With r2SCAN, we obtain for Ir1 Sn1 (space group P6/mmm) a mean interband ε2 from 800 to 2500 nm of 9.0. Calculations on NbCuZn (space group I4mm) with r2SCAN yield a mean interband ε2 from 800 to 2500 nm of 37. Calculations on D019 Co3Pt with r2SCAN yield a mean interband ε2 from 800 to 2500 nm of 38. Calculations on Pd4AuIn (space group C2/m) with r2SCAN yield a mean interband ε2 from 800 to 2500 nm of 25. With r2SCAN, we obtain for Ge2 La1 Nb2 (space group I4/mmm) a mean interband ε2 from 800 to 2500 nm of 21. Calculations on In4 Mg2 Y3 (space group C2/m) with r2SCAN yield a mean interband ε2 from 800 to 2500 nm of 27. Calculations on Ge2 Pt5 Y1 (space group Immm) with r2SCAN yield a mean interband ε2 from 800 to 2500 nm of 33. Calculations on Ge2 Ru1 Y1 (space group P21/m) with r2SCAN yield a mean interband ε2 from 800 to 2500 nm of 25.